First-principles data

formula	space group	theory	result
Fe2 Nb3 Pd1	Fd-3m	GGA-PBEsol	cell volume 1428 Å³; number of atoms in the cell 96
TiVW2	P2/m	PET-OMat-S (machine-learned potential)	cell volume 124.1 Å³; number of formula units Z 2
O2 Sn1	P2_1	GGA-PBEsol	cell volume (12 atoms) 264.1 Å³
La2RhSi	R3m	r²SCAN+rVV10	cell volume (hexagonal axes) 349.0 Å³; number of formula units Z 3
Hf2 Na1 O6 Zr1	Cm	r2SCAN meta-GGA	cell volume 252.5 Å³; number of atoms in the cell 20
Ni6 Sb1 Sn1	Pmm2	r2SCAN meta-GGA	cell volume 100.2 Å³; number of formula units Z 1; volume per atom 12.53 Å³
LaBC8	C2/m	GGA-PBE	cell volume (Z = 4) 476.0 Å³
Al1 Co2 Sc2	Immm	HSE06 hybrid DFT	cell volume 155.2 Å³; number of atoms in the cell 10
Ge1 In2 O6 Zn1	P-3m1	BEEF-vdW	cell volume 137.1 Å³; number of atoms in the cell 10
K1 S4 Sc1 Sn1	Imma	PET-OMat-S (machine-learned potential)	cell volume 743.0 Å³; number of atoms in the cell 28
O4 Sr1 Ta2	Pbcm	HSE06 hybrid DFT	cell volume (Z = 4) 371.0 Å³
Cs1 O3 V1	Pbcm	r2SCAN meta-GGA	cell volume 388.2 Å³; number of atoms in the cell 20
ZrW2	Fd-3m	PW91	cell volume 448.6 Å³; number of atoms in the cell 24
Br7 Pb3 Rb1	C2/m	r²SCAN+rVV10	cell volume 740.5 Å³; number of atoms in the cell 22; volume per atom 33.66 Å³
Cd1 Cu4 Zr1	F-43m	r²SCAN-L	cell volume 350.3 Å³; number of atoms in the cell 24
3R-CaGe2	-	GGA-PBEsol	cell volume (hexagonal axes) 211.9 Å³; number of atoms in the cell 9
N1 Pd1 Ti3	Pm-3m	r2SCAN meta-GGA	cell volume (Z = 1) 68.45 Å³; volume per atom 13.69 Å³
Au1 Cu1 In4	P4/mmm	HSE06 hybrid DFT	cell volume (Z = 1) 134.8 Å³
anti-NiAs-type NbN	-	MS2	cell volume (4 atoms) 43.30 Å³; volume per atom 10.83 Å³
alpha-NaVO3	-	BEEF-vdW	cell volume 598.8 Å³; number of atoms in the cell 40
As1 Ca2 K1 Rb1 Sb1	P4mm	DFT-LDA	cell volume 207.9 Å³; number of atoms in the cell 6; volume per atom 34.65 Å³
Ba8 Ga7	P2_13	r2SCAN meta-GGA	cell volume 2206 Å³; number of formula units Z 4
F5 Rb1 Tl4	I-4	PBE0	cell volume (20 atoms) 559.2 Å³
CaLa3Si8	P-4m2	r2SCAN meta-GGA	cell volume 259.6 Å³; number of atoms in the cell 12